Calculated properties

Compound & Symmetry & Functional & Cell volume V [Å³] & Number of atoms in the cell & Volume per atom [Å³] \\
\hline
Ru2VSi & Fm-3m & r2SCANh & 204.3 & 16 & 12.77 \\